Computed values

Formula & Space group & Theory & Result \\
\hline
tetragonal Zr2PtNi & P4/mmm & PBEsol & volume of the unit cell 68.24 Å³; number of formula units Z 1 \\
triclinic SbTeSe & P-1 & vdW-DF3-opt2 & volume of the unit cell (Z = 2) 179.3 Å³ \\
Mo2Re2S7Se & P3m1 & rev-vdW-DF2 & volume of the unit cell 215.1 Å³; number of atoms in the cell 12 \\
BaRhIn2 & Cmcm & PET-OMAD-S (machine-learned potential) & volume of the unit cell 405.0 Å³; number of atoms in the cell 16 \\